PET-OMAD-S+D3(BJ) (machine-learned potential) gives BeS (P63/mmc) a volume of the unit cell (Z = 2) of 46.73 Å³.
DFT-PBEsol predicts that In3Se2S2 (C2/m) has a volume of the unit cell of 326.5 Å³, a number of formula units Z of 2 and a volume per atom of 23.32 Å³.
DFT-PBE predicts that K5Ca2P3 (I4/mmm) has a volume of the unit cell of 637.7 Å³ and a number of atoms in the cell of 20.
DFT-HSE06 gives NaBZrO4 (I-4) a volume of the unit cell (Z = 2) of 193.3 Å³.
DFT-PBE gives antifluorite Mg2Ge a volume of the unit cell of 264.5 Å³ and a number of formula units Z of 4.
DFT-PBEsol predicts that ZnPt3Nb2 (P4/mmm) has a volume of the unit cell of 91.39 Å³ and a number of atoms in the cell of 6.
DFT-PBEsol predicts that Mo2Ta2CN (I-4m2) has a volume of the unit cell of 150.8 Å³, a number of atoms in the cell of 12 and a volume per atom of 12.56 Å³.
DFT-HSE06 predicts that W2Hf2CN2 (Imm2) has a volume of the unit cell of 168.8 Å³ and a number of formula units Z of 2.
DFT-r2SCAN gives Hg2Zn3CdS5Se (Cm) a volume of the unit cell (24 atoms) of 550.9 Å³ and a volume per atom of 22.96 Å³.
DFT-r2SCAN gives TiRuNiAl (P4mm) a volume of the unit cell of 53.26 Å³ and a number of formula units Z of 1.
DFT-PBEsol gives hexagonal CdS a volume of the unit cell of 99.29 Å³ and a number of formula units Z of 2.
MACE-MPA-0 (machine-learned potential) predicts that Mo2WTa3 (P4/mmm) has a volume of the unit cell (Z = 1) of 101.7 Å³.